Within DFT (r2SCAN), Y2(SO4)3 in Pbcn is found to have a DOS effective mass m_d* of the conduction band of 6.5 m0, a 300 K effective density of conduction-band states N_C of 4.1e+20 cm^-3, an energy distance from the lowest conduction band to the next of 0.00 eV, a hole effective mass m_h* of 12 m0, a hole DOS effective mass of 8.0 m0 and a N_v at 300 K of 5.7e+20 cm^-3. Within DFT (r2SCAN), Rh₃Zn₂Ga in P4/mmm is found to have a plasma frequency of 6.14 eV, a Fermi velocity v_F (rms) of 7.59 ×10⁵ m/s, a ρ·λ of 10.3 ×10⁻¹⁶ Ω m², an ω_p,min of 5.65 eV, a maximum plasma energy ħω_p of 6.37 eV and an electrical resistivity times electron mean free path (ρ·λ) for transport along the best axis of 9.39 ×10⁻¹⁶ Ω m².